Calculated properties

BiMn6O8(PO4) (F-43m) by r2SCAN -> mean spins with what they induce (Mn) 4.32 μB
zinc manganese tungsten oxide (Zn2MnWO6) (P21/c) by r²SCAN+U -> mean spins with what they induce (Mn) 5 μB
Li<sub>6</sub>Mn<sub>2</sub>O<sub>7</sub> (P-1) by r²SCAN+U -> mean spins with what they induce (Mn) 3 μB
KLiIrBr<sub>6</sub> (P-31c) by r2SCAN -> mean spins with what they induce (Ir) 1 μB
manganese selenate (Pnma) by r²SCAN+U -> mean spins with what they induce (Mn) 5 μB
Ti3TeSe6 (P-3m1) by r2SCAN -> mean spins with what they induce (Te) 0.32 μB
BaNiPdO<sub>4</sub> (Imma) by r²SCAN+U -> mean spins with what they induce (Ni) 2 μB
RbCoTc<sub>2</sub>O<sub>8</sub> (P-3) by r2SCAN -> mean spins with what they induce (Co) 1.99 μB
C<sub>14</sub>H<sub>12</sub>F<sub>2</sub>MnO<sub>6</sub> (P2<sub>1</sub>/c) by r²SCAN+rVV10 -> mean spins with what they induce (Mn) 5 μB
orthorhombic samarium manganite by r²SCAN+U -> mean spins with what they induce (Mn) 4 μB
Li<sub>6</sub>FeN<sub>4</sub> (P4<sub>2</sub>/nmc) by r2SCAN -> mean spins with what they induce (Fe) 2 μB
MnAl<sub>6</sub>Si<sub>2</sub> (P-62m) by r2SCAN (remark: With all its spins parallel, the crystal lies 14 meV per spin above this order in r2SCAN, which is far more than in the model. So its spins don't follow the model, and none of these values can be relied on) -> mean spins with what they induce (Mn) 1.22 μB
CrB-type LuGa by r2SCAN -> mean spins with what they induce (Lu) 0.20 μB
CuMn<sub>2</sub>O<sub>6</sub> (P-31m) by r2SCAN -> mean spins with what they induce (Mn) 1.63 μB
RbLiMnSe<sub>2</sub> (I-4m2) by r2SCAN -> mean spins with what they induce (Mn) 4.84 μB
Ni<sub>2</sub>IrPd (P4/mmm) by r2SCAN -> mean spins with what they induce (Ni) 1.2 μB
TiVRhGa (F-43m) by r2SCAN -> mean spins with what they induce (V) 2.8 μB
BaCo<sub>2</sub>N<sub>2</sub> (I4/mcm) by r2SCAN (remark: With all its spins parallel, the crystal lies 1.4 meV per spin above this order in r2SCAN, which is far less than in the model. So its spins don't follow the model, and none of these values can be relied on) -> mean spins with what they induce (Co) 0.37 μB
GdCdTiSbO7 (Imma) by r2SCAN -> mean spins with what they induce (Gd) 7 μB
Li<sub>3</sub>Mn<sub>4</sub>PaO<sub>12</sub> (Im-3) by r²SCAN+U -> mean spins with what they induce (Mn) 3 μB
Li<sub>2</sub>CoCl<sub>4</sub> (P2/m) by r²SCAN+U -> mean spins with what they induce (Co) 3 μB
BiMnF<sub>5</sub> (C2/c) by r²SCAN+U -> mean spins with what they induce (Mn) 5 μB
W2Mn3Co (R-3m) by r2SCAN -> mean spins with what they induce (Mn) 2.24 μB, mean spins with what they induce (Co) 0.52 μB
TiVCu4Al2 (P4/mmm) by r2SCAN (remark: With all its spins parallel, the crystal lies 42 meV per spin above this order in r2SCAN, which is far more than in the model. So its spins don't follow the model, and none of these values can be relied on) -> mean spins with what they induce (V) 1.8 μB